Simulation summary

Formula, Space group, Functional, Position of the hole polaron level relative to the valence band edge [eV], Self-trapped hole (STH) binding energy [eV]
antiferroelectric orthorhombic HfPbO3, -, r2SCAN, 1.11, 0.22
In4GeS4, "Pa-3, cubic", r2SCAN, 0.42, 0.01